Computed values

[r2SCAN+rVV10] Cs3Tb3NpS8 (space group R-3m) (remark: 4f levels left out): formation energy relative to the convex hull = 11 meV/atom, ρ_calc = 4.96 g/cm³, non-4f contribution to the total magnetic moment = 0.00 μB per formula unit, formation energy with SOC = -2.102 eV atom⁻¹
[r2SCAN] Nb6WMo (space group Amm2): unscreened Drude plasma frequency ħω_p = 7.38 eV, smallest principal Drude plasma energy ħω_p = 6.92 eV, lowest volume plasmon energy Ep = 11.32 eV, plasmonic quality factor −ε1/ε2 at 633 nm = 0.14, solar absorptance αs (opaque) = 31 %, luminous transmittance T_lum for a 10 nm thin film = 19 %
[r2SCAN shifted to the HSE06 gap] SrPt(BO3)2 (space group R-3): direct optical absorption onset E_onset at 1 μm⁻¹ = 4.24 eV, calculated blueshift of the absorption onset from the bandgap = 0.19 eV, direct optical absorption onset E_onset at 10 μm⁻¹ = 4.47 eV, absorption coefficient at 589 nm from direct transitions = 0.00 per μm, maximum theoretical PV efficiency for a 0.5-micrometer-thick absorber (direct absorption only) = 0.0 %
[r2SCAN] TaFePt2 (space group P4/mmm): EFG asymmetry (Ta) = 0.00, principal EFG component Vzz at the Fe site = 3.85 ×10²¹ V/m², EFG asymmetry (Fe) = 0.00